Calculated properties

Q: What does DFT-r2SCAN give for Ni12SiSb3 (P4/mmm)?
A: The conventional cell volume (Z = 1) is 192.5 Å³ and the volume per atom is 12.03 Å³.

Q: What does PBE+U give for hexagonal K6CoO4 (P63mc)?
A: The conventional cell volume (Z = 2) is 425.0 Å³.

Q: What does DFT-PBEsol give for orthorhombic Cr3Mn (Cmcm)?
A: The conventional cell volume is 174.8 Å³, the number of formula units Z is 4 and the volume per atom is 10.92 Å³.

Q: What does DFT-PBE give for monoclinic WO2 (P21/c)?
A: The conventional cell volume is 123.0 Å³, the number of atoms in the cell is 12 and the volume per atom is 10.25 Å³.

Task: estimate the MS1 result for rhombohedral RaSnCl6 (R-3).
Answer: conventional cell volume (hexagonal axes) 685.0 Å³ and number of formula units Z 3

Q: What does DFT-HSE06 give for chalcopyrite CdSnAs2?
A: The conventional cell volume (16 atoms) is 455.5 Å³.

Task: estimate the DFT-PBEsol result for CdEr3N (Pm-3m).
Answer: conventional cell volume (5 atoms) 108.2 Å³ and volume per atom 21.65 Å³

Q: What does DFT-r2SCAN give for tetragonal V5Fe3 (P4/mmm)?
A: The conventional cell volume is 102.3 Å³ and the number of formula units Z is 1.